rVV10 gives tetragonal XeCl₂ [I4/mmm] a lowest optical phonon at the zone centre (negative if imaginary) of 71.34 cm⁻¹.
DFT-PBEsol gives tetragonal AgY₄Ga₃ [P4/mmm] a lowest optical phonon at the zone centre (negative if imaginary) of 40.95 cm⁻¹, a resistivity from phonons at 300 K (in the basal plane) of 49.32 μΩ cm, a resistivity from phonons at 300 K (along c) of 40.58 μΩ cm, an electron-phonon coupling constant λ of 0.259 and an electrons' mean free path at 300 K of 6.952 nm.
r2SCAN+D3(BJ) gives rhombohedral Sr₃Bi₂O₄Te₂ [R-3m] a lowest optical phonon at the zone centre (negative if imaginary) of 17.43 cm⁻¹.
DFT-PBEsol gives L12 TiCo₃ [Pm-3m] (biaxially strained by +1.5% in the (001) plane, cell otherwise fixed) a lowest optical phonon at the zone centre (negative if imaginary) of 176.8 cm⁻¹.
DFT-r2SCAN gives rhombohedral Sr₄SnSe₅ [R-3m] a lowest optical phonon at the zone centre (negative if imaginary) of 25.46 cm⁻¹.
DFT-PBEsol gives rhombohedral Ag₂BaGeCl₆ [R3] a lowest optical phonon at the zone centre (negative if imaginary) of 39.68 cm⁻¹, a mean electronic relative permittivity of 4.160, a long-wavelength refractive index (mean over directions) of 2.040 and a birefringence (extraordinary less ordinary index) of -0.032.
SevenNet-l3i5 (machine-learned potential) gives rhombohedral VGaF₆ [R-3] a lowest optical phonon at the zone centre (negative if imaginary) of 72.40 cm⁻¹.
r2SCAN+D3(BJ) gives monoclinic As₂Se₃ [P2₁/c] (biaxial ε_∥ = +1.5%, (010) plane) a lowest optical phonon at the zone centre (negative if imaginary) of 19.34 cm⁻¹.